First-principles data

Task: estimate the r²SCAN+rVV10 result for CN₂Zn₅ (space group P222₁, No. 17).
Answer: density 5.61 g/cm³, energy above competing phases 56 meV/atom, cohesive energy 3.24 eV/atom and states at Fermi level 0.14 per eV per atom

Task: estimate the r²SCAN result for Sc₂Se₅Sr₂ (space group Cmc2₁, No. 36).
Answer: formation energy -2.10 eV per atom